With DFT-r2SCAN, we obtain for tetragonal Ag2RuF6 in #128 a volume of the conventional unit cell (Z = 2) of 264.1 Å³ and a volume per atom of 14.67 Å³.
With DFT-r2SCAN, we obtain for ZnGaAlO4 in Imma a conventional cell volume (28 atoms) of 276.4 Å³.
Calculations on tetragonal Mg3FePt4 in #123 with DFT-r2SCAN yield a cell volume V of 121.4 Å³, a number of atoms in the cell of 8 and a volume per atom of 15.17 Å³.
With DFT-HSE06, we obtain for tetragonal TiNb2Mo2Co in #139 a cell volume of 369.6 Å³, a number of formula units Z of 4 and a volume per atom of 15.40 Å³.